Computed values

Q: What does PET-MAD-S 1.6 (machine-learned potential) give for Na3AuI4 (R-3m)?
A: The unit cell volume (hexagonal axes) is 762.3 Å³ and the number of atoms in the cell is 24.

Task: estimate the MACE-MPA-0 (machine-learned potential) result for WNbB₂ (Amm2).
Answer: unit cell volume 87.64 Å³ and number of formula units Z 2

Q: What does r2SCAN meta-GGA give for LiY2Pt2Pb2 (P-4m2)?
A: The unit cell volume (7 atoms) is 154.6 Å³.

Task: estimate the BEEF-vdW result for ordered La₂In₀.₅Ga₀.₅N (P6̄m2).
Answer: unit cell volume (8 atoms) 203.1 Å³ and volume per atom 25.39 Å³